First-principles data

Task: estimate the r²SCAN result for Y4MnIn (C2/m).
Answer: magnetic moment per formula unit 0.00 μB

Q: What does r2SCAN+U give for sigma-Ni$_{2}$P$_{2}$O$_{7}$?
A: The magnetic moment is 0.00 μB per formula unit.

Task: estimate the r²SCAN result for PtSn$_{3}$S$_{2}$ (R32).
Answer: magnetic moment 0.00 μB per formula unit

Task: estimate the r²SCAN result for Sr$_{3}$CoTa$_{2}$O$_{9}$ (C2) (remark: another spin order may be lower).
Answer: total spin moment per formula unit 3.0 μB

Q: What does r²SCAN give for Bi$_{3}$TiO$_{7}$ (C222$_{1}$)?
A: The total spin moment per formula unit is 0.37 μB.

Task: estimate the r²SCAN result for W5Si3-type Cr$_{5}$Si$_{3}$.
Answer: total spin moment 0.00 μB/formula unit

Task: estimate the r2SCAN+rVV10 result for MgAl$_{2}$SiN$_{4}$ (I$\bar{4}$2m).
Answer: net magnetic moment 0.00 μB per formula unit

Task: estimate the r²SCAN result for Sr$_{2}$Al$_{2}$SiO$_{7}$ (P2$_{1}$).
Answer: net moment per formula unit 0.00 μB

Task: estimate the r²SCAN result for CaRu$_{2}$B$_{2}$ (P2/m).
Answer: total magnetic moment per formula unit 0.00 μB

Q: What does r²SCAN give for KTaN$_{2}$ (I$\bar{4}$2d)?
A: The total magnetic moment per formula unit is 0.00 μB.

Task: estimate the LDA (VWN) result for EuAgSF (P4/nmm) (remark: another spin order may be lower).
Answer: magnetic moment per formula unit 6.93 μB

Q: What does r2SCAN+rVV10 give for As8S14 (P-1)?
A: The total spin moment is 0.00 μB/formula unit.

Task: estimate the r2SCAN+U+rVV10 result for NaAgMnCl6 (C2).
Answer: total magnetic moment per formula unit 0.00 μB

Q: What does r²SCAN give for FeOF (I4$_{1}$md)?
A: The total spin moment is 0.00 μB per formula unit.

Q: What does r2SCAN+rVV10 give for Rb$_{2}$MgU$_{2}$S$_{6}$ (C2/m)?
A: The total spin moment is 4.00 μB per formula unit.

Q: What does r²SCAN give for Ga2TiO2 (Pmma)?
A: The total magnetic moment per formula unit is 0.00 μB.

Q: What does BLYP give for LiMn$_{2}$GaO$_{4}$ (I$\bar{4}$2m) (remark: not the ground state)?
A: The total spin moment per formula unit is 10.0 μB.

Q: What does r2SCAN+U give for FeInF$_{6}$ (R$\bar{3}$)?
A: The total spin moment per formula unit is 0.00 μB.

Task: estimate the r²SCAN result for Ti2SiSe2 (P-3m1).
Answer: magnetic moment per formula unit 0.00 μB

Task: estimate the HSE06 result for Cu$_{16}$Cd$_{7}$ZnSi$_{8}$S$_{32}$ (Cm).
Answer: total magnetic moment 0.00 μB per formula unit

Q: What does HSE06+D3 give for GdIr2 (Fd-3m)?
A: The net moment per formula unit is 7.09 μB.

Q: What does r2SCAN+D4 give for GeSbBr (P$\bar{3}$m1)?
A: The total magnetic moment per formula unit is 0.00 μB.

Q: What does r2SCAN+rVV10 give for Mg$_{3}$ZnTe$_{4}$ (P3m1)?
A: The total magnetic moment is 0.00 μB per formula unit.

Q: What does r²SCAN give for Mg$_{2}$NiAg (P4/mmm)?
A: The total magnetic moment per formula unit is 0.00 μB.